{"compound": "Na₂O₆TiU", "space_group": "R3, no. 146", "method": "r²SCAN", "elastic stiffness constant C15 [GPa]": -6.8}
{"compound": "Ir₂Ti₅V", "space_group": "P4̄m2, no. 115", "method": "r²SCAN", "elastic stiffness constant C11 [GPa]": 291, "elastic stiffness constant C12 [GPa]": 123, "elastic stiffness constant C13 [GPa]": 140, "elastic stiffness constant C33 [GPa]": 265, "elastic stiffness constant C44 [GPa]": 34.7, "elastic stiffness constant C66 [GPa]": 55.3}
{"compound": "Bi₅La₆Te", "space_group": "C2/m, no. 12", "method": "r2SCAN+rVV10", "elastic stiffness constant C46 [GPa]": 19.7}
{"compound": "Fe₂Pd", "space_group": "Fd3̄m, no. 227", "method": "r²SCAN", "elastic stiffness constant C11 [GPa]": 251, "elastic stiffness constant C12 [GPa]": 133, "elastic stiffness constant C44 [GPa]": 111}
{"compound": "GaIrMgTi", "space_group": "F4̄3m, no. 216", "method": "r²SCAN", "elastic stiffness constant C11 [GPa]": 173, "elastic stiffness constant C12 [GPa]": 135, "elastic stiffness constant C44 [GPa]": 86.1}
{"compound": "Cr₆S₈Y", "space_group": "R3̄, no. 148", "method": "r²SCAN", "elastic stiffness constant C15 [GPa]": 7.1}
{"compound": "InPdTi₂", "space_group": "P2₁/m, no. 11", "method": "r²SCAN", "elastic stiffness constant C44 [GPa]": 35.0, "elastic stiffness constant C55 [GPa]": 10.8, "elastic stiffness constant C66 [GPa]": 61.9, "elastic stiffness constant C15 [GPa]": 10.9, "elastic stiffness constant C25 [GPa]": -2.4, "elastic stiffness constant C35 [GPa]": -5.9}
{"compound": "HfTi5C6", "space_group": "C2/m", "method": "r²SCAN", "elastic stiffness constant C44 [GPa]": 192, "elastic stiffness constant C55 [GPa]": 191, "elastic stiffness constant C66 [GPa]": 186, "elastic stiffness constant C15 [GPa]": -5.9, "elastic stiffness constant C25 [GPa]": 4.5, "elastic stiffness constant C35 [GPa]": 1.1}